First-principles data

At the r2SCAN level, Ba2AgZn3Sn4 (P-4m2) shows a bulk modulus B0 of 51 GPa.
According to r2SCAN+rVV10, LiMgBr3 (C2/m) has a modulus of the magnesium nuclear quadrupole coupling e²Qq/h of 1.63 MHz and a Mg NQR frequency ν_NQR (highest line) of 0.484 MHz.
According to PBEsol, Cd9Li (Pmmm) (remark: without LO-TO splitting) has a top zone-centre optical mode of 300 cm⁻¹.
At the a learned potential, harmonic, on a structure that the potential relaxed and DFT didn't level, IrO2 (Pa-3) shows a MLIP-predicted lowest ω_opt(Γ) (< 0 if imaginary) of 193 cm⁻¹, a maximum phonon frequency at Γ from a machine-learned interatomic potential (no NAC) of 707 cm⁻¹, a lowest cell-doubling zone-boundary phonon frequency (MLIP, imaginary modes shown as negative) of 127 cm⁻¹, a wavenumber of the largest imaginary mode from a machine-learned force field (written as negative, 0 if absent) of 0 cm⁻¹, a highest phonon frequency from a machine-learned interatomic potential of 714 cm⁻¹ and an average phonon frequency from a machine-learning interatomic potential of 444 cm⁻¹. Experiment gives IrO2 (rutile, P42/mnm) a highest zone-centre phonon of 752 cm⁻¹ (A1g, highest of Raman-active modes only, Raman scattering).
According to r2SCAN, HfRhIrSn (I-4m2) has a hafnium electric field gradient (EFG) asymmetry parameter of 0.00, a rhodium electric field gradient (Vzz) of -5.33 ×10²¹ V/m² and a rhodium electric field gradient (EFG) asymmetry parameter of 0.00.
At the r2SCAN level, HfCo4Ga (F-43m) shows a mean Bader charge on hafnium atoms of 1.57 e, a mean Bader charge on cobalt atoms of -0.39 e and a mean Bader charge on gallium atoms of 0.00 e.
According to r2SCAN+rVV10, trigonal SrMg2As2 (10-11) covered by hexagonal ThIr5 (10-10) (remark: this method failed a lab check: work of separation) has a W_sep of 1.72 J/m^2.
At the PBEsol level, ordered Si0.5Ge0.5 (P3m1) shows a volume per atom of 21 Å³/atom.